## EuPb in P4/mmm, #123
r2SCAN meta-GGA results
volume of the unit cell: 62.48 Å³
number of atoms in the cell: 2

## In5As2Sb3 in R3m
BEEF-vdW results
volume of the unit cell (hexagonal axes): 1036 Å³
number of formula units Z: 3
volume per atom: 34.53 Å³

## B20 cobalt monogermanide
r2SCAN meta-GGA results
volume of the unit cell: 96.08 Å³
number of formula units Z: 4
volume per atom: 12.01 Å³

## SrNiH6 in R-3m, #166
WC results
volume of the unit cell (hexagonal axes): 214.3 Å³
number of formula units Z: 3

## TiAg6Al6 in Immm
r2SCAN meta-GGA results
volume of the unit cell: 444.5 Å³
number of atoms in the cell: 26

## wurtzite gallium(III) nitride
MACE-MPA-0+D3(BJ) (machine-learned potential) results
volume of the unit cell (4 atoms): 45.64 Å³
volume per atom: 11.41 Å³

## HgCdSTe in P3m1
Stillinger-Weber (force field) results
volume of the unit cell: 116.0 Å³
number of formula units Z: 1
volume per atom: 28.99 Å³

## Pt2GeSi in Pmn21
MACE-MPA-0 (machine-learned potential) results
volume of the unit cell: 127.7 Å³
number of formula units Z: 2

## K6AsI3 in P-3m1, #164
DFT (PBE) results
volume of the unit cell: 1006 Å³
number of atoms in the cell: 20
volume per atom: 50.28 Å³

## NbWPtCu in Pmm2
r2SCAN meta-GGA results
volume of the unit cell: 60.18 Å³
number of formula units Z: 1

## CsH3Se2O8 in P2_1/c, #14
r2SCAN meta-GGA results
volume of the unit cell (Z = 4): 853.4 Å³
volume per atom: 15.24 Å³

## CrN in I4/mmm
DFT (PBEsol) results
volume of the unit cell: 33.76 Å³
number of atoms in the cell: 4

## Co5Pd in Amm2
PET-OMat-S (machine-learned potential) results
volume of the unit cell (Z = 4): 280.2 Å³

## In2F in P-3m1, #164
DFT (PBE) results
volume of the unit cell (Z = 1): 65.69 Å³

## CuMgAlTe3 in Cc, #9
r2SCAN+rVV10 results
volume of the unit cell (24 atoms): 697.4 Å³
volume per atom: 29.06 Å³

## Mg3Zn2Te5 in I-4m2, #119
DFT (PBEsol) results
volume of the unit cell: 623.4 Å³
number of formula units Z: 2

## BiFe2F9 in P321, #150
r2SCAN meta-GGA results
remark: not the ground state
volume of the unit cell: 166.1 Å³
number of atoms in the cell: 12
volume per atom: 13.84 Å³

## wurtzite cadmium(II) sulfide
r2SCAN+rVV10 results
volume of the unit cell: 100.1 Å³
number of formula units Z: 2

## fcc palladium
DFT-LDA results
volume of the unit cell: 56.80 Å³
number of atoms in the cell: 4

## Ag2MgGeO4 in Pc
r2SCAN meta-GGA results
volume of the unit cell (Z = 2): 220.8 Å³

## open-framework silicon (Si24)
DFT (PBEsol) results
volume of the unit cell (24 atoms): 519.6 Å³

## B2 NbRu
r2SCAN meta-GGA results
volume of the unit cell (2 atoms): 31.51 Å³

## RbMgIrCl6 in P312, #149
SCAN+rVV10 results
volume of the unit cell (9 atoms): 247.0 Å³

## TaVPt2Al2 in P-4m2
r2SCAN+SOC results
volume of the unit cell (6 atoms): 105.1 Å³
volume per atom: 17.51 Å³